Crystal  Space group  Case  Method  Result
orthorhombic intermetallic La$_2$NiZn  Amm2, #38  -1.5% (001) biaxial strain  PBEsol+DMFT  electronic specific-heat coefficient γ 10.876 mJ/(mol K²)
BaCuF5  Immm  -  DFT-r2SCAN  heat capacity at constant volume (50 K) 42.7 J/(mol K); heat capacity at constant volume (100 K) 85.4 J/(mol K); heat capacity at constant volume (200 K) 129.5 J/(mol K); heat capacity at constant volume (298 K) 148.4 J/(mol K); heat capacity at constant volume (600 K) 166.6 J/(mol K); heat capacity at constant volume (1000 K) 171.5 J/(mol K)
orthorhombic intermetallic BaAu$_{10}$In  Pmmm, #47  -  DFT-r2SCAN  energy above the convex hull 38 meV atom⁻¹; atomization energy per atom 3.48 eV atom⁻¹; total density of states (TDOS) at E$_F$ 0.35 per eV per atom; γ$_{band}$ 9.8 mJ/(mol K²); calculated density 14.37 g/cc; formation energy per atom including spin-orbit coupling -0.257 eV atom⁻¹
orthorhombic O$_3$PdSe  Pnma, #62  -  DFT-r2SCAN  phonon contribution to the entropy (T = 50 K) 10.0 J/(mol K); phonon contribution to the entropy (T = 100 K) 31.5 J/(mol K); phonon contribution to the entropy (T = 200 K) 73.5 J/(mol K); phonon contribution to the entropy (T = 298 K) 108.0 J/(mol K); phonon contribution to the entropy (T = 600 K) 182.5 J/(mol K); phonon contribution to the entropy (T = 1000 K) 243.0 J/(mol K)
Ga6AlSn  P4/mmm  -  DFT-r2SCAN  energy above the convex hull 167 meV atom⁻¹; atomization energy per atom 2.82 eV atom⁻¹; total density of states (TDOS) at E$_F$ 0.37 per eV per atom; γ$_{band}$ 7.04 mJ/(mol K²); calculated density 6.17 g/cc; formation energy per atom including spin-orbit coupling 0.168 eV atom⁻¹
orthorhombic AsBiSe  Pnma, #62  -  r²SCAN+rVV10  energy above the convex hull 62 meV atom⁻¹; atomization energy per atom 2.96 eV atom⁻¹; total density of states (TDOS) at E$_F$ 0.019 per eV per atom; γ$_{band}$ 0.15 mJ/(mol K²); calculated density 7.60 g/cc; formation energy per atom including spin-orbit coupling -0.136 eV atom⁻¹
hexagonal intermetallic Mg$_5$Ga  P$\bar{6}$m2, #187  -  DFT-r2SCAN  energy above the convex hull 64 meV atom⁻¹; atomization energy per atom 1.92 eV atom⁻¹; total density of states (TDOS) at E$_F$ 0.37 per eV per atom; γ$_{band}$ 5.16 mJ/(mol K²); calculated density 2.46 g/cc
trigonal Ge$_2$La$_6$MgS$_{14}$  P3, #143  -  DFT-r2SCAN  heat capacity at constant volume (50 K) 143 J/(mol K); heat capacity at constant volume (100 K) 324 J/(mol K); heat capacity at constant volume (200 K) 478 J/(mol K); heat capacity at constant volume (298 K) 524 J/(mol K); heat capacity at constant volume (600 K) 561 J/(mol K); heat capacity at constant volume (1000 K) 568 J/(mol K)
tetragonal intermetallic La$_4$Pt$_2$Au  I4$_1$/amd, #141  -  DFT-r2SCAN  energy above the convex hull 80 meV atom⁻¹; atomization energy per atom 5.30 eV atom⁻¹; total density of states (TDOS) at E$_F$ 1.09 per eV per atom; γ$_{band}$ 17.99 mJ/(mol K²); calculated density 8.81 g/cc; formation energy per atom including spin-orbit coupling -0.926 eV atom⁻¹
Zr6AlP2  P-62m  -  DFT-r2SCAN  energy above the convex hull 68 meV atom⁻¹; atomization energy per atom 5.82 eV atom⁻¹; total density of states (TDOS) at E$_F$ 0.27 per eV per atom; γ$_{band}$ 5.76 mJ/(mol K²); calculated density 6.00 g/cc
rhombohedral intermetallic CoRuAl$_6$  R3m, #160  -  PBEsol+DMFT  electronic specific-heat coefficient γ 19.768 mJ/(mol K²)
trigonal palladium gold indium antimonide (PdAu$_2$InSb)  P3m1, #156  -  PBEsol+DMFT  electronic specific-heat coefficient γ 3.855 mJ/(mol K²)
rhombohedral Au$_2$BPPd$_6$  R$\bar{3}$, #148  -  DFT-r2SCAN  energy above the convex hull 63 meV atom⁻¹; atomization energy per atom 4.36 eV atom⁻¹; total density of states (TDOS) at E$_F$ 0.29 per eV per atom; γ$_{band}$ 6.9 mJ/(mol K²); calculated density 11.8 g/cc; formation energy per atom including spin-orbit coupling -0.255 eV atom⁻¹
Mn2AuN  P2_1/m, no. 11  -  DFT-r2SCAN  energy above the convex hull 28 meV atom⁻¹; atomization energy per atom 4.12 eV atom⁻¹; total density of states (TDOS) at E$_F$ 0.34 per eV per atom; γ$_{band}$ 3.20 mJ/(mol K²); calculated density 10.24 g/cc; formation energy per atom including spin-orbit coupling -0.456 eV atom⁻¹
hexagonal Hf$_5$NSi$_3$  P6$_3$/mcm, #193  -  DFT-r2SCAN  energy above the convex hull 0.0 meV atom⁻¹; atomization energy per atom 6.72 eV atom⁻¹; total density of states (TDOS) at E$_F$ 0.30 per eV per atom; γ$_{band}$ 6.39 mJ/(mol K²); calculated density 11.3 g/cc; formation energy per atom including spin-orbit coupling -1.102 eV atom⁻¹
tetragonal titanium tantalum phosphide (Ti$_2$TaP$_2$)  P4/mbm, #127  -  DFT-r2SCAN  energy above the convex hull 72 meV atom⁻¹; atomization energy per atom 5.90 eV atom⁻¹; total density of states (TDOS) at E$_F$ 0.56 per eV per atom; γ$_{band}$ 6.60 mJ/(mol K²); calculated density 7.69 g/cc; formation energy per atom including spin-orbit coupling -1.079 eV atom⁻¹
tetragonal intermetallic VMo$_4$Ir$_5$  P4/mmm, #123  -  DFT-r2SCAN  energy above the convex hull 30 meV atom⁻¹; atomization energy per atom 6.64 eV atom⁻¹; total density of states (TDOS) at E$_F$ 0.59 per eV per atom; γ$_{band}$ 14.0 mJ/(mol K²); calculated density 15.96 g/cc; formation energy per atom including spin-orbit coupling -0.364 eV atom⁻¹
rhombohedral intermetallic Cs$_2$Pd$_2$Au  R$\bar{3}$m, #166  -  r²SCAN+rVV10  energy above the convex hull 1 meV atom⁻¹; atomization energy per atom 2.99 eV atom⁻¹; total density of states (TDOS) at E$_F$ 0.52 per eV per atom; γ$_{band}$ 6.15 mJ/(mol K²); calculated density 5.62 g/cc; formation energy per atom including spin-orbit coupling -0.138 eV atom⁻¹
Cu3Au-type Ir$_3$V  -  -1.5% uniaxial strain parallel to [001]  PBEsol+DMFT  electronic specific-heat coefficient γ 5.452 mJ/(mol K²)
rhombohedral intermetallic InGa$_{12}$Al$_6$  R$\bar{3}$m, #166  -  DFT-r2SCAN  energy above the convex hull 82 meV atom⁻¹; atomization energy per atom 2.97 eV atom⁻¹; total density of states (TDOS) at E$_F$ 0.34 per eV per atom; γ$_{band}$ 15.4 mJ/(mol K²); calculated density 5.25 g/cc
tetragonal calcium palladium copper silicide (CaPdCuSi$_2$)  I$\bar{4}$m2, #119  -  DFT-r2SCAN  energy above the convex hull 11 meV atom⁻¹; atomization energy per atom 4.50 eV atom⁻¹; total density of states (TDOS) at E$_F$ 0.42 per eV per atom; γ$_{band}$ 4.90 mJ/(mol K²); calculated density 5.27 g/cc
tetragonal magnesium cadmium zinc oxide (Mg$_{14}$CdZnO$_{16}$)  P4/mmm, #123  -  DFT-r2SCAN  heat capacity at constant volume (50 K) 26 J/(mol K); heat capacity at constant volume (100 K) 163 J/(mol K); heat capacity at constant volume (200 K) 458 J/(mol K); heat capacity at constant volume (298 K) 605 J/(mol K); heat capacity at constant volume (600 K) 742 J/(mol K); heat capacity at constant volume (1000 K) 778 J/(mol K)
V4Cr3Pt  P4/mmm  -  DFT-r2SCAN  energy above the convex hull 85 meV atom⁻¹; atomization energy per atom 4.54 eV atom⁻¹; total density of states (TDOS) at E$_F$ 0.64 per eV per atom; γ$_{band}$ 12.00 mJ/(mol K²); calculated density 8.70 g/cc; formation energy per atom including spin-orbit coupling -0.189 eV atom⁻¹
Ta3Cr2Ru  P4/mmm  -  DFT-r2SCAN  energy above the convex hull 39 meV atom⁻¹; atomization energy per atom 6.36 eV atom⁻¹; total density of states (TDOS) at E$_F$ 0.44 per eV per atom; γ$_{band}$ 6.18 mJ/(mol K²); calculated density 13.77 g/cc; formation energy per atom including spin-orbit coupling -0.180 eV atom⁻¹